## Na₂CoSnSe₄ (I-4, #82)
PBEsol results
enthalpy of formation: -0.5 eV atom⁻¹

## Ag2TaSe4 (P-42m)
r2SCAN+rVV10 results
real part of the dielectric function at 633 nm: 5.4
imaginary dielectric function ε_2(633 nm): 1.0

## HoPt (Pnma, #62)
r2SCAN results
(1/ρ)(dρ/dT) at 300 K: 0.34 % per K
electrical resistivity at 77 K: 4.2 uOhm cm
ρ_wire (8 nm, 300 K, best of three axes): 31 uOhm cm
current-weighted MFP at 300 K: 8.4 nm
τ_Drude (300 K): 15 fs
electronic thermal conductivity from the Wiedemann–Franz law at 300 K: 36 W/(m·K)

## BaCdOS (P6₃mc, #186)
r2SCAN results
m_e*: 0.29 m_0